Computed values

crystal, symmetry, method, refractive index in the long-wavelength limit, ε_∞, n(589 nm), optical birefringence (λ → ∞), birefringence at 589 nm, V-number
Tl3Bi2Cl9, #150, r2SCAN+rVV10 shifted to the HSE06 gap, 2.06, 4.23, 2.14, 0.006, 0.008, 17